Calculated properties

Crystal	Symmetry	Method	Remark	Result
UB2O6	Cm, monoclinic	r2SCAN+rVV10	-	magnetic moment 0.00 μB per formula unit
ZrV3C2N2	P-6m2, hexagonal	PBEsol	another spin order may be lower	total magnetic moment 1.44 μB per formula unit
V2SI2	P-3m1	r2SCAN+rVV10	-	net moment per formula unit 0.00 μB
WCo4Al	P-3m1, trigonal	BLYP+SOC	another spin order may be lower	net magnetic moment 3.99 μB/formula unit
BaFeTeO6	P312, trigonal	rSCAN	-	magnetic moment 2.00 μB per formula unit
Cu2CdO4	I41/amd	r2SCAN+U	-	total magnetic moment per formula unit 0.00 μB
K2BrClF2	Cmcm, orthorhombic	r2SCAN+rVV10	-	magnetic moment 0.00 μB per formula unit
HfS2	Pnma, orthorhombic	r2SCAN	-	net moment 0.00 μB/formula unit
Ni7Zn3	Cmmm, orthorhombic	r2SCAN	the magnetic order is undecided	net moment 2.55 μB/formula unit
KBi2CuS4	Cmcm	r2SCAN+rVV10	-	net magnetic moment per formula unit 0.00 μB
TiCuAgF8	P3m1, trigonal	HSE12s	another spin order may be lower	total magnetic moment per formula unit 1.50 μB
Ti5VIr2	P-4m2, tetragonal	r2SCAN	-	total magnetic moment per formula unit 0.00 μB
NbMoS2Br2	Imm2, orthorhombic	r2SCAN+rVV10	-	total spin moment 0.00 μB per formula unit
NbSb2	C2/m, monoclinic	PBE	-	magnetic moment 0.00 μB/formula unit
RuRh2Co3	P3m1, trigonal	LDA	another spin order may be lower	net moment per formula unit 4.77 μB
Mg(O2)2	I4/mmm, tetragonal	r2SCAN+rVV10	the magnetic order is undecided	net moment 0.00 μB per formula unit
Ca2ZnAl	Pmc21, orthorhombic	r2SCAN	-	total magnetic moment per formula unit 0.00 μB
TlSe-type TlInS2	I4/mcm, tetragonal	r2SCAN	-	net magnetic moment 0.00 μB per formula unit
Mn3Sn	P63/mmc	PBE	other calculations of this phase find no net moment	total spin moment per formula unit 5.23 μB
Y3Ga3Al2SnO14	P321, trigonal	r2SCAN	-	magnetic moment 0.00 μB/formula unit
Hf2NiAl3	R-3m, rhombohedral	PBEsol	-	total spin moment 0.00 μB per formula unit
ZrNi5B2	Amm2, orthorhombic	r2SCAN	-	net magnetic moment per formula unit 0.00 μB
Hf2MoTiO8	P-42m, tetragonal	r2SCAN	another spin order may be lower	magnetic moment 2.00 μB per formula unit
Magnéli phase Ti5O9	-	r2SCANh	-	magnetic moment 0.00 μB/formula unit
BC2N	R3m, rhombohedral	r2SCAN	-	total spin moment 0.00 μB/formula unit
Ti2Ta3P3	P63/mcm	r2SCAN	-	magnetic moment per formula unit 0.00 μB
BaMoV2O8	P-3m1, trigonal	BLYP	another spin order may be lower	magnetic moment per formula unit 1.84 μB
B2O2S	P1, triclinic	r2SCAN+rVV10	-	magnetic moment 0.00 μB/formula unit
Mo2Si3	I4/mmm	r2SCAN+rVV10	-	net magnetic moment 0.00 μB/formula unit
InFeBr6	P-1, triclinic	PBEsol+U	-	net moment per formula unit 0.00 μB
MoPt	P4/mmm, tetragonal	r2SCAN	-	magnetic moment 0.00 μB per formula unit
Pr4SiSe3	I4/mmm	r2SCAN	4f moments left out	total spin moment per formula unit 0.00 μB